Calculated properties

* Fe4AgAl5 [P4/mmm], (101) surface, ending in Fe over Al: r2SCAN meta-GGA moment within spheres of topmost atoms (Fe) 2.86 μB
* CeNiGa6 [P4/mmm], (001) surface, ending in half a plane of Ce over Ga: r2SCAN meta-GGA moment within spheres of topmost atoms (Ce) 0.97 μB